Within MACE-MPA-0 (machine-learned potential), tetragonal GeZnO2 (space group P4/nmm) is found to have a unit cell volume (Z = 2) of 118.7 Å³ and a volume per atom of 14.84 Å³. trigonal Nb2C (space group P-3m1) was studied in PBE, where its volume of the conventional unit cell (Z = 1) equals 42.44 Å³ and its volume per atom equals 14.15 Å³. Within r²SCAN+U, triclinic Ni3Si4O10(O2)2 (space group P-1) is found to have a unit cell volume of 230.8 Å³ and a number of atoms in the cell of 21. Within PBE, Sr3Zr2O7 (space group I4/mmm) is found to have a unit cell volume (Z = 2) of 365.6 Å³.